Task: estimate the DFT-r2SCAN result for Ag$_6$BaV (#11).
Answer: net spin moment 0.0 Bohr magnetons per atom